DFT results

Formula & Space group & Method & Volume-normalized absorption cross section of a small nanosphere in water (400–700 nm) [μm²/μm³] & Volume-normalized absorption cross section of a small nanosphere in water (700–1350 nm) [μm²/μm³] \\
\hline
NdZnIn & P63/mmc & r2SCAN & 16 & 7.1 \\